DFT results

Br2ClMgNa (Cmcm); r²SCAN; energy above hull (E_hull): 36 meV atom⁻¹; energy of cohesion: 3.20 eV/atom; density: 3.33 g/cm^3
Br7Ge2Rb3 (P2_1/c); r²SCAN+rVV10; formation energy from the elements: -1.3 eV/atom
C2SnTa4 (Cmcm); anisotropic Eliashberg theory in r²SCAN; T_c (anisotropic Eliashberg, r2SCAN): 3.1 K
F8Hg2MgPb (P2/m); HSE; computed direct band gap: 4.58 eV; computed band gap with SOC: 3.75 eV; computed minimum direct band gap with spin-orbit coupling: 4.51 eV
hcp thallium(0001)/fcc copper(111) interface, coincidence cell 3; r²SCAN+rVV10; work of separation per unit area: 1.74 J m⁻²; shortest interatomic distance across the interface: 2.60 Å; work function difference (Tl minus Cu): -1.26 eV
Co9LaSi4 (I4/mcm); r²SCAN; ρ × λ (worst axis): 29.7 ×10⁻¹⁶ Ω m²; degree of transport spin polarisation: 95 %
interface between amorphous InLuO3 and gallium nitride; r²SCAN (remark: a learned potential made the glass); insulator density: 8.138 g/cm^3; insulator's high-frequency relative permittivity ε_∞: 4.011
Cs3I6KNa2 (C2/m); r²SCAN+rVV10; average QTAIM charge of Cs: 0.80 e; average QTAIM charge of K: 0.82 e; average QTAIM charge of Na: 0.88 e; average QTAIM charge of I: -0.83 e
CaGa6Sc2 (P6/mmm); r²SCAN; N_3d(E_F) of Ca in states/(eV·Ca atom): 0.42; N_3d(E_F) of Sc in states/(eV·Sc atom): 0.80; N_4s(E_F) of Ga in states/(eV·Ga atom): 0.025; N_4p(E_F) of Ga in states/(eV·Ga atom): 0.22
CuV2O6 (P-1); r²SCAN+U; V/N: 12 A^3/atom
AsGaGeS (P3m1), negative charge carriers (e⁻); r²SCAN+SOC (remark: The undoped crystal's own electrons and holes change the coefficient by 10 μV/K or more up to 10¹⁸ per cm³ at 900 K, and the second set's often at heavier doping and lower temperature too. Those values hang on the gap, and on giving electrons and holes the same relaxation time. r2SCAN usually makes a gap too narrow. HSE06 gives these bands a gap of 1.50 eV); thermoelectric power at 900 K and a carrier density of 1e+18 cm⁻³: -681 uV/K; thermoelectric power at 900 K and a carrier density of 1e+19 cm⁻³: -494 uV/K; thermoelectric power at 900 K and a carrier density of 1e+20 cm⁻³: -300 uV/K; thermoelectric power at 900 K and a carrier density of 1e+21 cm⁻³: -131 uV/K
As2HfTi2Zr (Cmcm); r²SCAN+SOC; V/N: 17 A^3/atom